At the r2SCAN+rVV10 level, cubic perovskite KMgH3(110) on tetragonal InGaAs2(112) [zincblende (110)] shows a work of separation of 0.951 J/m^2, a shortest interfacial contact distance of 1.67 Å and an interface dipole of -1.38 eV.
According to r²SCAN, YNi3Si (P4mm) has a real part of the dielectric function at 633 nm of -8.3 and an Im(ε) at 633 nm of 20.
According to r²SCAN, GdCu3Al2 (Cmmm) has a maximum on-site magnetic moment of 7.11 μ_B, a volume magnetization μ0M of 0.00 T, a spin polarization ratio at the Fermi energy (absolute value) of 0.00 % and an energy by which FM order is favored over the best competing order of -14 meV per magnetic atom.
According to r²SCAN, B1 Ga2 Ir2 Sr1 (P4/mmm, tetragonal) has a g(EF) of 0.48 per eV per atom.
According to HSE06 + spin-orbit coupling, electrons in the conduction band of Ag2 Si1 Te4 Zn1 (I-4, tetragonal) has a peak τ-scaled power factor σS²/τ at 300 K of 5.5 ×10¹⁰ W/(m K² s), a peak τ-scaled power factor σS²/τ at 600 K of 16 ×10¹⁰ W/(m K² s) and a peak τ-scaled power factor σS²/τ at 900 K of 29 ×10¹⁰ W/(m K² s).
According to r2SCAN + spin-orbit coupling, Cl3 H6 O6 Rb3 Te1 (R-3c, rhombohedral) has a valence-band spin splitting Δv of 0.00 meV, an α (VB spin splitting) of 0.00 eV Å, an energy separation of the spin-split conduction bands of 0.00 meV and a spin-splitting coefficient α for conduction electrons of 0.00 eV Å.
At the HSE06 level, Ac1 Rb1 Se1 Te1 (R3m, rhombohedral) (on the lattice of KAcSeTe) shows a calculated minimum direct band gap of 3.094 eV.
At the r²SCAN level, O13 Sc2 Zr5 (R3, rhombohedral) shows an n-type DOS effective mass of 7.5 m₀, an effective DOS Nc (T = 300 K) of 5.2e+20 cm^-3, a gap to the next-higher conduction band of 0.00 eV, a mh* of 4.9 m₀, a valence band DOS mass of 4.9 m₀ and an effective density of states in the valence band at 300 K of 2.7e+20 cm^-3.
At the HSE06 level, Ba3Nb2MoO9 (P-3m1) shows a calculated energy gap for one spin direction of 1.77 eV.
According to r2SCAN+rVV10, C26H24N6O8 (P-1, triclinic) has an electron mass 7° off the a-axis of 2.5 m₀ and an electron effective mass m* along a direction tilted 10° from the reciprocal axis b* of 6.8 m₀.
According to r²SCAN, RuRhSn4 (I4/mcm) has a Ru-site Vzz of 2.07 ×10²¹ V/m², a Ru-site field-gradient asymmetry parameter of 0.00, a magnitude of the Ru quadrupole coupling constant of 23.0 MHz, a highest Ru NQR frequency of 6.90 MHz, a Rh-site Vzz of -2.02 ×10²¹ V/m² and a Rh-site field-gradient asymmetry parameter of 0.00.
According to r²SCAN, the (201) surface of Ni5B2 (C2/c) (no spin) has a surface energy of 2.6 J/m^2.
According to r2SCAN shifted to the HSE06 gap, K2 O6 P2 Sr1 (C2/m, monoclinic) has a long-wavelength refractive index of 1.62, an electronic dielectric constant of 2.63, a real part of the complex refractive index at 589 nm of 1.64, a birefringence in the long-wavelength limit of 0.004, a birefringence value (Δn) at λ = 589 nm of 0.004 and an Abbe no. of 60.
At the HSE06+D3 level, Br1 I2 (C2, monoclinic) (+3% uniaxial strain along [010], other dimensions held) (remark: doubtful: it relaxed to a cell whose proportions differ from the given one's by over 8%) shows a minimum optical phonon frequency ω_min at the Γ point (imaginary modes negative) of 18.10 cm^-1.
At the r2SCAN and r2SCAN+rVV10 level, Al1 Te1 (R3m, rhombohedral) shows an electronic dielectric constant of 7.14, a vibrational part of the static dielectric constant of 1.44, a refraction index of 2.67, a n_max − n_min of 0.352, a normal-incidence reflectance below the band gap of 0.207 and an αe of 10.0 Å³ per formula unit.
According to r2SCAN+U, Ni1 O8 Rb6 Si2 (P-1, triclinic) has a Ni-site Vzz of -22.9 ×10²¹ V/m², a Ni-site field-gradient asymmetry parameter of 0.05, a magnitude of the Ni quadrupole coupling constant of 89.7 MHz, a highest Ni NQR frequency of 44.9 MHz, a Si-site Vzz of 2.99 ×10²¹ V/m² and a Si-site field-gradient asymmetry parameter of 0.27.